1. NiIrPt2 in R3m: DFT-r2SCAN states at the Fermi level 0.99 per eV per atom
2. Sc₆Se₂S₃ in C2/m: DFT-r2SCAN states at the Fermi level 0.47 per eV per atom